DFT results

## trigonal ScCsSe2O8 (space group P-3m1)
HSE06+BSE results
Eb (lowest direct exciton): 2.000 eV
RI at 589 nm (incl. excitons): 1.728

## tetragonal Y2VPO8 (space group I-4m2)
G0W0+BSE results
Eb (lowest direct exciton): 1.270 eV
first bright exciton energy EX: 4.830 eV
RI at 589 nm (incl. excitons): 1.871

## hexagonal Na2CO3 (soda ash) (space group P63/mmc), (0001) biaxial strain, ε = -1%
G0W0+BSE results
Eb (lowest direct exciton): 1.883 eV
RI at 589 nm (incl. excitons): 1.562
experiment: unstrained Na2CO3 (C2/m): refractive index = 1.535 (powder)

## triclinic C6H11NO5 (space group P1), +1% [010] uniaxial strain
HSE06+BSE results
Eb (lowest direct exciton): 3.198 eV
RI at 589 nm (incl. excitons): 1.655

## monoclinic YTaO4 (yttrium orthotantalate) (space group P2/c), keeping the LaTaO4 lattice
HSE06+BSE results
Eb (lowest direct exciton): 1.156 eV
first bright exciton energy EX: 5.018 eV
RI at 589 nm (incl. excitons): 2.178

## trigonal LaYO3 (lanthanum yttriate) (space group P-3m1), +2% [0001] uniaxial strain, lateral dimensions fixed
HSE06+BSE results
remark: doubtful
Eb (lowest direct exciton): 0.525 eV
RI at 589 nm (incl. excitons): 2.151

## cubic Cs2AgAlCl6 (space group Fm-3m), keeping the Cs2KAlCl6 lattice
HSE06+BSE results
Eb (lowest direct exciton): 1.201 eV

## tetragonal ScTaO4 (scandium orthotantalate) (space group I41/amd)
HSE06+BSE results
Eb (lowest direct exciton): 0.499 eV
RI at 589 nm (incl. excitons): 2.167

## CSe2 (space group P42/mnm), at 1 GPa
HSE06+BSE results
Eb (lowest direct exciton): 1.261 eV
first bright exciton energy EX: 1.691 eV

## lime (calcia)
HSE06+BSE results
Eb (lowest direct exciton): 0.488 eV
first bright exciton energy EX: 5.144 eV
RI at 589 nm (incl. excitons): 2.043
experiment: refractive index = 1.84 (lime, average index)

## monoclinic Mg2Ta2O7 (space group C2/m), -0.5% [100] uniaxial strain
HSE06+BSE results
Eb (lowest direct exciton): 1.168 eV
first bright exciton energy EX: 4.404 eV
strong-absorption onset (α = 10 μm⁻¹): 4.540 eV
R(589 nm): 10.80 %
refractive index at 589 nm: 1.979

## rhombohedral LaY3O6 (space group R3)
HSE06+BSE results
remark: doubtful
Eb (lowest direct exciton): 0.553 eV
first bright exciton energy EX: 5.434 eV
RI at 589 nm (incl. excitons): 2.074